Simulation summary

formula  space group  theory  remark  result
InClF2  C2221  r²SCAN  -  volume of the unit cell (Z = 4) 275.0 Å³; volume per atom 17.19 Å³
RhCuAl2  P4/mmm  PET-OMAD-S (machine-learned potential)  -  volume of the unit cell (Z = 1) 51.97 Å³
Sc4In4Te7Se  R3m  GGA-PBEsol  -  volume of the unit cell (hexagonal axes) 1375 Å³; number of formula units Z 3
Mn2Hf(CN2)N2  P2/c  r²SCAN  -  volume of the unit cell (Z = 2) 180.0 Å³
Ca2Ru4Ge2AsP  Amm2  SCAN+rVV10  -  volume of the unit cell 343.7 Å³; number of formula units Z 2
Hf3C2N  I4/mmm  GGA-PBEsol  -  volume of the unit cell (Z = 2) 143.1 Å³
InBiO2 (indium bismuth oxide)  C2/m  MACE-MPA-0 (machine-learned potential)  -  volume of the unit cell 137.9 Å³; number of formula units Z 2
Re2Al intermetallic  I4/mmm  MACE-MPA-0 (a learned potential that was trained on PBE), at its own relaxed structure and not DFT's  -  volume of the unit cell 85.62 Å³; number of formula units Z 2
ScI3 (scandium iodide)  P6_3/m  PBEsol+U  -  volume of the unit cell 325.1 Å³; number of formula units Z 2
La2AlSi2 (lanthanum aluminum silicide)  Immm  OFR2  -  volume of the unit cell (Z = 2) 230.8 Å³; volume per atom 23.08 Å³
ZnMnGe (zinc manganese germanide)  P4/nmm  PET-OMat-S (machine-learned potential)  not the ground state  volume of the unit cell (Z = 2) 89.04 Å³
rocksalt NbC  Fm-3m  LDA  -  volume of the unit cell (Z = 4) 85.99 Å³
Al2B5N4P3  R3m  r2SCAN+rVV10  -  volume of the unit cell (hexagonal axes) 407.8 Å³; number of formula units Z 3; volume per atom 9.709 Å³
InGaAsSb  P3m1  GGA-PBE  -  volume of the unit cell 120.2 Å³; number of atoms in the cell 4
ScSe (scandium selenide)  P-6m2  rSCAN  -  volume of the unit cell (Z = 1) 41.28 Å³; volume per atom 20.64 Å³
AuGaSn intermetallic  F-43m  LDA  -  volume of the unit cell (12 atoms) 254.7 Å³
Ti3NbSi2 (titanium niobium silicide)  Cmcm  r²SCAN  -  volume of the unit cell (Z = 4) 374.9 Å³; volume per atom 15.62 Å³
Th2Al intermetallic  I4/mcm  r²SCAN  -  volume of the unit cell (12 atoms) 338.8 Å³
LaGaO3 (lanthanum gallium oxide)  I4/mcm  SevenNet-l3i5 (machine-learned potential)  -  volume of the unit cell 241.9 Å³; number of atoms in the cell 20; volume per atom 12.09 Å³
Ca4Y2Mn3Al9 intermetallic  C2/m  r²SCAN  -  volume of the unit cell 746.3 Å³; number of atoms in the cell 36
K3Cu3Sb2  R-3m  GGA-PBEsol  -  volume of the unit cell (hexagonal axes, 24 atoms) 651.6 Å³
NbMoW2Ru4Co8  I4mm  r²SCAN  -  volume of the unit cell 396.2 Å³; number of atoms in the cell 32
KNi(SeO4)2  P-1  r2SCAN+U  -  volume of the unit cell (12 atoms) 171.0 Å³
LaZn2GeN  Cmcm  GGA-PBEsol  -  volume of the unit cell (Z = 4) 329.1 Å³; volume per atom 16.45 Å³
Rb2KTcO4 (rubidium potassium technetium oxide)  I-4  PET-OMat-S (machine-learned potential)  -  volume of the unit cell 338.3 Å³; number of atoms in the cell 16
Hf24Si7PoO64  C2  r²SCAN  -  volume of the unit cell 2058 Å³; number of formula units Z 2
Tl-2212 (Tl2Ba2CaCu2O8)  -  r²SCAN  -  volume of the unit cell 459.9 Å³; number of atoms in the cell 30; volume per atom 15.33 Å³
POF  P21  HSE06+D3(BJ)  -  volume of the unit cell 96.30 Å³; number of atoms in the cell 6
MgHgSe2 (magnesium mercury selenide)  Pmn2_1  TPSS  -  volume of the unit cell 210.3 Å³; number of formula units Z 2
Fr2PaTe3 (francium protactinium telluride)  C2/m  r2SCAN+rVV10  -  volume of the unit cell 1097 Å³; number of atoms in the cell 24; volume per atom 45.69 Å³
Cs2Te (cesium telluride)  P4_2/mnm  r²SCAN  -  volume of the unit cell (Z = 2) 440.3 Å³; volume per atom 73.39 Å³
Ga4AlN2As3  R3m  LDA  -  volume of the unit cell (hexagonal axes) 523.8 Å³; number of atoms in the cell 30